Q: What does HSE06 + SOC give for the InGaAs (In content 43.75%)/AlAsSb (Sb content 37.5%) heterojunction, strained to InP (001)?
A: The E_c(second layer) - E_c(first layer) is 0.776 eV, the E_v(first layer) - E_v(second layer) is 0.119 eV, the calculated band gap E_g of the first layer is 0.627 eV and the calculated band gap E_g of the second layer is 1.523 eV.